Calculated properties

Within Boltzmann equation in r²SCAN, with La's mass set to 45, tetragonal La₂Sc₂Ga₂O (I4/mmm, tetragonal) (temperature: 300, mass of: La, mass: 45.0) is found to have a mean fractional linewidth ⟨Γ/ω⟩ at room temperature from the phonon BTE (r2SCAN, one element assigned a different mass) of 0.80 %, a wave-like tunneling fraction of the lattice thermal conductivity at room temperature from the Boltzmann transport equation in r2SCAN with the mass of one element altered of 1.24 %, a r2SCAN BTE 4ph share of heat-carrying phonon scattering at room temperature with mass substitution on one element of 8.9 % and a phonon MFP at 50% κL accumulation at room temperature from the r2SCAN BTE with the atomic mass of one element modified of 41.4 nm.